Q: What does vdW-DF-cx give for mullite-type BiMn₂O₅?
A: The spin moment of Mn is 2.95 μB.